DFT (PBEsol) run on ordered AlP0.8Sb0.2 in R3m, rhombohedral finished: density of states N(E) averaged over approximately EF ± 0.2 eV = 0.060 states/eV per atom
HSE06 hybrid DFT run on C30H22 in P-1 finished: calculated electronic band gap = 3.95 eV
HISS run on V2RhCo in P4/mmm finished: calculated electronic band gap = 0.00 eV
r2SCAN+rVV10 run on Sr4PdH3O3 in I4mm, (001) surface finished: surface energy = 0.83 J/m²
r2SCAN+rVV10 with HSE06 band edges run on IrGe(001)/Ba4Sb2O(001) Schottky contact (remark: this method failed a lab check: a barrier's change between two metals on one substrate) finished: Schottky barrier height for electrons = 0.19 eV, Schottky barrier height for holes = 0.76 eV
r2SCAN meta-GGA run on CaLaPt10 in Pmmm finished: stiffness matrix element C44 = 68.1 GPa, stiffness matrix element C55 = 75.4 GPa, stiffness matrix element C66 = 76.1 GPa
r2SCAN+U run on InGaTiF6 in C2, monoclinic finished: average volume per atom = 19.1 Å³/atom
HSE06 hybrid DFT run on Sr2ZrSnO6 in P2_1/c, monoclinic finished: ion-clamped dielectric constant = 3.84, refraction index = 1.96, optical anisotropy Δn = 0.008, optical reflectivity at photon energies below Eg = 0.105, electronic polarizability = 15.8 Å³ per formula unit